DFT results

amorphous Si71Zn29 oxide was studied in r2SCAN (remark: a learned potential made the glass), where its zero-frequency dielectric constant equals 5.317.
Within r2SCAN, a-Sb₄₇Se₅₃ (remark: a learned potential made the glass) is found to have a zero-frequency dielectric constant of 27.141.
Within r2SCAN, a-Ge₂₉Sb₂₇Se₁₆S₂₈ (remark: a learned potential made the glass) is found to have a zero-frequency dielectric constant of 22.511.